We ran DFT-r2SCAN on Zn$_2$Na$_3$SbO$_6$ (C2/m) and found that its harmonic heat capacity per volume at 298 K by r2SCAN is 3.03 MJ/(m³·K).